Computed values

Crystal  Symmetry  Case  Method  Remark  Formation energy with Fermi level at valence band top (charge +2) [eV]  Formation energy with Fermi level at valence band top (charge +1) [eV]  Formation energy with Fermi level at valence band top (charge 0) [eV]
LaBiOS2  P4/nmm  O vacancy, in the growth that favours it most  r²SCAN+rVV10 with HSE06 band edges  further charges may be stable; The perfect crystal gains by a distortion that a defect or a carrier set off in another calculation, so it is probably unstable at 0 K, and these numbers are for the undistorted form  -2.12  -0.89  0.35